Computed values

Compound & Space group & Case & Functional & Remark & Result \\
\hline
PtPd$_2$Al & #69 & uniaxially strained by +1% along [100] & EAM (force field) & doubtful & E(ε) − E(0) 0.444 meV/atom; uniaxial stress (tension positive) 1.003 GPa \\
gamma-P$_3$N$_5$ & - & - & DFT-PBEsol & - & min. optical phonon freq. at Γ (imag. as negative) 250.1 cm^-1; Tr(κ$_L$)/3 at 300 K 85.40 W/(m·K); κ$_l$,avg (300 K, no isotope scattering) 85.57 W/(m·K) \\
KCaI2Br & P21/m & - & r2SCAN+rVV10 & - & potassium electric field gradient (V$_{zz}$) 1.09 ×10²¹ V/m²; EFG asymmetry parameter η at the K site 0.71; K NQCC (absolute value) 1.59 MHz; highest ν$_{NQR}$(K) 0.860 MHz; calcium electric field gradient (V$_{zz}$) -1.28 ×10²¹ V/m²; EFG asymmetry parameter η at the Ca site 0.57 \\
CuZnGaSe3 & Cm & Cr on Zn's site & r2SCAN with HSE06 band edges & - & zero-phonon energy for electron capture at a centre of charge +1 0.92 eV; Franck–Condon shift for electron capture at charge +1 0.12 eV; free-to-bound emission peak (radiative electron capture, initial q = +1) 0.79 eV; free-to-bound emission linewidth at 300 K (electron capture in charge state +1) 0.19 eV \\
Ni$_2$MnRhO$_6$ & #146 & - & DFT-HSE06 & - & computed lowest direct bandgap 0.51 eV \\
Y6Au2N & P21/c & - & DFT-r2SCAN & - & mean Bader effective charge Q$_B$ of Y 1.45 e; mean Bader effective charge Q$_B$ of Au -3.01 e; mean Bader effective charge Q$_B$ of N -2.06 e \\
La$_4$CO$_3$ & #65 & - & DFT-r2SCAN & - & partial DOS of La 5d states at E$_F$ per eV and La atom 0.49; partial DOS of La 4f states at E$_F$ per eV and La atom 0.092; partial DOS of C 2p states at E$_F$ per eV and C atom 0.10; partial DOS of O 2p states at E$_F$ per eV and O atom 0.039 \\
amorphous Y2O3 & - & Zr on Y's site, mean over sites & DFT-HSE06 & this method missed its lab check; a learned potential made the glass & vertical (Franck–Condon) 0 → +1 transition level above the VBM 3.59 eV; 0 → +1 charge transition level below the conduction band bottom, atoms fixed in the relaxed structure of charge state 0 1.62 eV \\
CuAu-I ordered InGaAs2 & P-4m2 & S on As's site next to interstitial H, an ordered alloy & DFT-r2SCAN & - & E$_{bind}$ ((S$_{\mathrm{As}}$–H$_{\mathrm{i}}$)$^{2+}$ from S$_{\mathrm{As}}^{+}$ + H$_{\mathrm{i}}^{+}$, energy released on pairing) -0.32 eV \\
NiV2Se4S2 & C2/m & - & r2SCAN+rVV10 & - & resistivity–mean free path product along the worst axis 295 ×10⁻¹⁶ Ω m² \\
LuBiO$_4$ & #14 & - & DFT-r2SCAN & - & formation energy -2.18 eV/atom \\
KNa$_2$ScCl$_6$ & #146 & - & r2SCAN+rVV10 & - & ΔE$_{hull}$ 31 meV/atom; crystal binding energy relative to isolated atoms 3.85 eV/atom; density 2.18 g/cm^3 \\
AgTe$_5$ & #63 & - & r2SCAN+rVV10 & - & lightness (L*) 93; CIELAB red-green coordinate a* 0.00; yellowness (b*) 0.00; CIE 1976 a,b chroma 0.00 \\
Cs$_3$SrCd$_2$Cl$_9$ & #164 & - & r2SCAN+rVV10 & - & electron effective mass m* 0.40 m_0 \\
Na$_2$CaMn$_3$Si$_6$O$_{18}$ & #1 & - & r2SCAN+U & - & K$_0$ 97 GPa \\
VZn$_2$Ga & #123 & without spin polarization & r2SCAN+rVV10 & - & density 7.71 g/cm^3; crystal binding energy relative to isolated atoms 3.02 eV/atom; DOS at E$_F$ 0.287 per eV per atom \\
CaYRhGa & Amm2 & - & DFT-r2SCAN & - & rhodium electric field gradient (V$_{zz}$) 7.11 ×10²¹ V/m²; EFG asymmetry parameter η at the Rh site 0.31; gallium electric field gradient (V$_{zz}$) 6.48 ×10²¹ V/m²; EFG asymmetry parameter η at the Ga site 0.51; Ga NQCC (absolute value) 26.8 MHz; highest ν$_{NQR}$(Ga) 14.0 MHz \\
NaAlVO$_4$ & #82 & - & DFT-PBEsol & - & aggregate shear-wave velocity V$_S$ 2.616 km s⁻¹; Debye temperature from elastic constants 356.2 K \\
Y4CuAg2Zn & R-3m & - & DFT-r2SCAN & - & Drude plasma frequency 4.36 eV; rms Fermi velocity ⟨v_F²⟩^(1/2) 5.50 ×10⁵ m/s; product of resistivity and mean free path 14.7 ×10⁻¹⁶ Ω m²; smallest principal plasma frequency 4.34 eV; largest intraband plasma frequency 4.37 eV; ρλ product along the best axis 14.6 ×10⁻¹⁶ Ω m² \\
ZnHfO$_3$ & #167 & p-type transport & HSE06 + SOC & - & Seebeck coefficient α for a doping density of 1e+18/cm³ at 900 K 825 μV K⁻¹; Seebeck coefficient α for a doping density of 1e+19/cm³ at 900 K 627 μV K⁻¹; Seebeck coefficient α for a doping density of 1e+20/cm³ at 900 K 430 μV K⁻¹; Seebeck coefficient α for a doping density of 1e+21/cm³ at 900 K 244 μV K⁻¹ \\
In$_2$Ga$_3$As$_5$ & #44 & under biaxial strain of +2% in the (001) plane & DFT-r2SCAN & - & longest As–X distance (X = first-shell neighbor) 2.656 Å; lattice strain Δd/d$_0$ of the (001) planes -1.965 % \\
PdV2F12 & P21 & - & r2SCAN+U+rVV10 & - & sliding energy barrier 0.94 meV/Å² \\
SrCaZnS$_3$ & #15 & - & DFT-PBEsol & - & computed direct gap E$_g$,dir 2.020 eV \\
Rb2KInH6 & Fm-3m & - & DFT-HSE06 & - & computed lowest direct bandgap 3.26 eV; computed E$_{gap}$ with SO coupling 2.93 eV \\
Ca$_2$MnAlO$_6$ & #14 & - & r2SCAN+U & - & mean Bader effective charge Q$_B$ of Ca 1.62 e; mean Bader effective charge Q$_B$ of Mn 2.04 e; mean Bader effective charge Q$_B$ of Al 2.60 e; mean Bader effective charge Q$_B$ of O -1.31 e \\
Mg$_6$NiO$_8$ & #225 & v$_{\mathrm{Ni}}^{0}$, Ni-rich & r2SCAN+U & - & variation of the total magnetic moment 4 μB \\
La2MnIr3Ge4 & P-4m2 & - & DFT-r2SCAN & - & mean La Bader volume 20.6 Å3; mean Mn Bader volume 13.7 Å3; mean Ir Bader volume 23.2 Å3; mean Ge Bader volume 16.4 Å3 \\
LaRh3SnB & Cmcm & - & DFT-r2SCAN & - & lanthanum electric field gradient (V$_{zz}$) 6.52 ×10²¹ V/m²; EFG asymmetry parameter η at the La site 0.02; La NQCC (absolute value) 32.5 MHz; highest ν$_{NQR}$(La) 6.96 MHz; tin electric field gradient (V$_{zz}$) -17.2 ×10²¹ V/m²; EFG asymmetry parameter η at the Sn site 0.08 \\
La$_3$PTe$_2$ & #15 & - & r2SCAN+rVV10 & - & partial DOS of La 5d states at E$_F$ per eV and La atom 0.72; partial DOS of La 4f states at E$_F$ per eV and La atom 0.12; partial DOS of P 3p states at E$_F$ per eV and P atom 0.061; partial DOS of Te 5s states at E$_F$ per eV and Te atom 0.003; partial DOS of Te 5p states at E$_F$ per eV and Te atom 0.062 \\
Ti$_6$MoCo$_5$ & #71 & - & DFT-r2SCAN & - & Drude plasma frequency 3.35 eV; rms Fermi velocity ⟨v_F²⟩^(1/2) 3.39 ×10⁵ m/s; product of resistivity and mean free path 16.1 ×10⁻¹⁶ Ω m²; smallest principal plasma frequency 3.30 eV; largest intraband plasma frequency 3.44 eV; ρλ product along the best axis 15.3 ×10⁻¹⁶ Ω m² \\
Pb$_4$SnS$_3$Se$_2$ & #44 & under biaxial strain of -3% in the (100) plane & DFT-PBEsol & - & atomic volume 25.4 Å³/atom \\
Ca$_4$ScZn$_5$(100) surface & #123 & terminated by 3 Zn (out of 5 Zn) over Ca$_4$Sc & DFT-r2SCAN & - & electron work function 3.84 eV \\